When CaSrBa₂S₄ [P2/m] is calculated with r²SCAN+rVV10, the electron effective mass at 2° from [101̄] is 0.40 m0 and the conduction-band effective mass normal to that direction is 0.52 m0. When CsH₂F₃ [P2₁2₁2₁] is calculated with DFT (r2SCAN), the effective mass of electrons along the crystallographic b axis is 0.50 m0, the me* along c is 0.52 m0 and the effective electron mass in the a direction is 0.54 m0. When IrSnCaO₆ [P3̄1c] is calculated with DFT (r2SCAN), the in-plane electron effective mass m*ab is 1.3 m0 and the me* along c is 7.0 m0. We ran DFT (r2SCAN) on CmClF₂ [Cmcm] and found that its effective mass of electrons along the crystallographic b axis is 7.2 m0, its me* along c is 37 m0 and its effective electron mass in the a direction is 47 m0. We ran DFT (r2SCAN) on ZrRbCsO₃ [C2/c] and found that its effective mass of electrons along the crystallographic b axis is 0.42 m0, its effective mass mn* for electrons 8° away from the a axis is 0.47 m0 and its me* at 8° from the ab-plane normal is 0.52 m0. When tetragonal MoPr₂O₆ [I4₁/acd] is calculated with DFT (r2SCAN), the in-plane electron effective mass m*ab is 2.8 m0. We ran r²SCAN+U on Na4MnO4 [P-1] and found that its mn* at 2° to the bc-plane normal is 2.2 m0, its electron effective mass at 20° from the b axis is 2.7 m0 and its me* (18° from [001]) is 10 m0. We ran DFT (r2SCAN) on AlGaN₂ [P3m1] and found that its in-plane electron effective mass m*ab is 0.25 m0 and its me* along c is 0.25 m0. When IrLiF₅ [C2/c] is calculated with DFT (r2SCAN), the conduction-band effective mass along the [101] axis is 14 m0 and the effective mass of electrons along the crystallographic b axis is 24 m0. We ran DFT (r2SCAN) on KMgCl3·6H2O [C2/c] and found that its effective mass of electrons along the crystallographic b axis is 0.48 m0 and its conduction-band effective mass normal to that direction is 0.49 m0. We ran r²SCAN+U on MnSiB₂O₆ [R3̄] and found that its in-plane electron effective mass m*ab is 10 m0 and its me* along c is 8.0 m0. We ran r²SCAN+U on VCr₂GaO₆ [R3] and found that its in-plane electron effective mass m*ab is 14 m0. When Ca₄SrO₅ [C2/m] is calculated with DFT (r2SCAN), the effective mass of electrons along the crystallographic b axis is 0.55 m0, the effective mass mn* for electrons 19° away from the a axis is 0.56 m0 and the me* at 19° from the ab-plane normal is 0.58 m0. When Mn₂NiTl₂O₆ [R3̄] is calculated with r²SCAN+U+rVV10, the in-plane electron effective mass m*ab is 1.2 m0 and the me* along c is 0.74 m0. We ran r²SCAN+rVV10 on Ca₂Rb₃Br₂Cl₅ [I4/mmm] and found that its in-plane electron effective mass m*ab is 0.41 m0 and its me* along c is 0.45 m0. We ran DFT (r2SCAN) on yttrium metaborate [Pca2₁] and found that its me* along c is 2.2 m0, its effective mass of electrons along the crystallographic b axis is 8.0 m0 and its effective electron mass in the a direction is 16 m0. We ran r²SCAN+U on Ti₇Fe₉O₂₄ [P1] and found that its electron effective mass at 15° from the b axis is 7.6 m0 and its effective mass mn* for electrons 14° away from the a axis is 11 m0. When TiLi₂Na₂Se₄ [I4̄2m] is calculated with r²SCAN+rVV10, the in-plane electron effective mass m*ab is 1.9 m0 and the me* along c is 14 m0. We ran r²SCAN+rVV10 on OsRb₂O₂Br₄ [I4/mmm] and found that its in-plane electron effective mass m*ab is 0.63 m0 and its me* along c is 41 m0. When Rb3Ge2TaO8 [P-3m1] is calculated with DFT (r2SCAN), the in-plane electron effective mass m*ab is 0.59 m0. When Tl2LaNpSe4 [P2/m] is calculated with r²SCAN+rVV10, the effective mass of electrons along the crystallographic b axis is 0.57 m0, the effective mass mn* for electrons 10° away from the a axis is 1.2 m0 and the me* at 10° from the ab-plane normal is 2.5 m0. When Cr₉In₇S₂₄ [Cm] is calculated with DFT (r2SCAN), the me* at 16° from the ab-plane normal is 0.38 m0, the effective mass mn* for electrons 16° away from the a axis is 0.67 m0 and the effective mass of electrons along the crystallographic b axis is 5.4 m0. We ran DFT (r2SCAN) on TlTm(SO4)2 [C2/m] and found that its effective mass of electrons along the crystallographic b axis is 0.59 m0, its electron effective mass at 15° from [101] is 0.67 m0 and its electron effective mass at 11° from [101̄] is 0.97 m0. We ran r²SCAN+U on HfFeF₆ [Immm] and found that its effective mass of electrons along the crystallographic b axis is 3.2 m0. We ran r²SCAN+rVV10 on C11H14ClN3O [P21] and found that its effective electron mass in the a direction is 1.2 m0 and its effective mass of electrons along the crystallographic b axis is 1.5 m0. We ran DFT (r2SCAN) on CaZn2N2 [P-3m1] and found that its in-plane electron effective mass m*ab is 0.17 m0 and its me* along c is 0.17 m0. We ran r²SCAN+rVV10 on Tl5PaS5 [C2/m] and found that its effective mass of electrons along the crystallographic b axis is 0.75 m0, its me* (4° from [001]) is 1.1 m0 and its mn* at 4° to the bc-plane normal is 2.0 m0. When CsAuBr2F [I4/mmm] is calculated with r²SCAN+rVV10, the in-plane electron effective mass m*ab is 0.059 m0. We ran DFT (r2SCAN) on IrSbS [P21/c] and found that its effective mass of electrons along the crystallographic b axis is 0.53 m0, its effective mass mn* for electrons 4° away from the a axis is 0.64 m0 and its me* at 4° from the ab-plane normal is 1.1 m0. When SiTeI [C2/m] is calculated with r²SCAN+rVV10, the effective mass of electrons along the crystallographic b axis is 0.11 m0, the me* at 15° from the ab-plane normal is 0.34 m0 and the effective mass mn* for electrons 15° away from the a axis is 1.5 m0. When Sr₂SbCl [I4₁/amd] is calculated with r²SCAN+rVV10, the in-plane electron effective mass m*ab is 0.42 m0 and the me* along c is 0.36 m0. When ZrHSeCl [R3m] is calculated with r²SCAN+rVV10, the in-plane electron effective mass m*ab is 1.6 m0 and the me* along c is 0.78 m0.